First-principles data

HgHfN2 (space group R-3m) by r2SCAN+rVV10 -> unit-cell volume (hexagonal axes) 178.2 Å³, number of atoms in the cell 12, volume per atom 14.85 Å³
strontium oxide (SrO) (space group P63/mmc) by r2SCAN -> cell volume 205.3 Å³, number of formula units Z 6, volume per atom 17.11 Å³
SrCdSbF (space group P4/nmm) by LDA -> unit-cell volume (8 atoms) 172.8 Å³
RbH (space group Pm-3m) by r2SCAN -> volume of the conventional unit cell (2 atoms) 45.50 Å³
wurtzite ZnS (space group P63mc) by LDA -> unit cell volume 74.33 Å³, number of atoms in the cell 4
HoBi2O4Cl (space group P4/mmm) by PBEsol -> volume of the conventional unit cell (8 atoms) 130.3 Å³, volume per atom 16.29 Å³
Si3Ge6C (space group R3m) by PBEsol -> cell volume V (hexagonal axes) 591.4 Å³, number of formula units Z 3
A15 trichromium silicide by SevenNet-0 (machine-learned potential) -> unit cell volume (Z = 2) 92.21 Å³, volume per atom 11.53 Å³
strontium hafnate (SrHfO3) (space group R-3c) by r2SCAN -> conventional cell volume (hexagonal axes, 30 atoms) 412.4 Å³
Sr2SeTe (space group P4/nmm) by r2SCAN -> cell volume 318.6 Å³, number of atoms in the cell 8
zinc-blende mercury telluride by Stillinger-Weber (force field) -> cell volume V 269.6 Å³, number of atoms in the cell 8
CoNiPt2 (space group I4/mmm) by EAM (force field) -> volume of the conventional unit cell 102.0 Å³, number of atoms in the cell 8
CoAl8 (space group I4/mmm) by HSE12s -> volume of the unit cell (18 atoms) 268.7 Å³, volume per atom 14.93 Å³
6-manganese tetraphosphide by r2SCAN -> volume of the conventional unit cell 435.0 Å³, number of formula units Z 6
In2B2PSb3 (space group P3m1) by PET-MAD-S 1.6 (machine-learned potential) -> cell volume (8 atoms) 187.4 Å³
As2SeS2 (space group C2/c) by rev-vdW-DF2 -> volume of the conventional unit cell (20 atoms) 489.4 Å³
Zr4Ti5Al3 (space group P-6m2) by r2SCAN -> cell volume 226.7 Å³, number of formula units Z 1
Ba4Mg3Ag (space group P4/mmm) by PBEsol -> unit cell volume (Z = 1) 298.4 Å³, volume per atom 37.30 Å³
Ba2MnRuO6 (space group R-3m) by r2SCAN -> unit-cell volume (hexagonal axes, 90 atoms) 1203 Å³
Hf5Sn3 (space group P63/mcm) by PBE -> cell volume V 354.4 Å³, number of atoms in the cell 16
SrHg (space group Pm-3m) by PET-OMAD-S (machine-learned potential) -> cell volume 59.97 Å³, number of atoms in the cell 2
LaCu2Al3 (space group P6/mmm) by HSE06 -> volume of the unit cell (Z = 1) 106.9 Å³, volume per atom 17.81 Å³
anhydrite (calcium sulfate) by HSEsol -> volume of the unit cell (24 atoms) 299.0 Å³
Mn2Co5Ir13 (space group Cm) by r2SCAN -> volume of the conventional unit cell (40 atoms) 537.6 Å³
MgGeSe3 (space group Pm) by r2SCAN -> unit-cell volume (5 atoms) 128.4 Å³
Cs3KH4 (space group Pm-3m) by LDA -> volume of the conventional unit cell 214.1 Å³, number of formula units Z 1, volume per atom 26.76 Å³
Sr2SmCu2NbO8 (space group I4/mcm) by r2SCAN+U -> unit cell volume (Z = 4) 700.6 Å³
Ca2PdIn (space group P4/mmm) by PBEsol -> unit cell volume 95.86 Å³, number of atoms in the cell 4
Ta3Ag (space group Pm-3n) by r2SCAN -> volume of the conventional unit cell (Z = 2) 142.1 Å³
Th2Zn (space group I4/mcm) by LDA -> cell volume V (Z = 4) 300.4 Å³
Al2SnS4 (space group P43212) by r2SCAN+rVV10 -> unit cell volume (28 atoms) 647.9 Å³
CaCu4In (space group F-43m) by PBEsol -> volume of the unit cell 364.8 Å³, number of formula units Z 4, volume per atom 15.20 Å³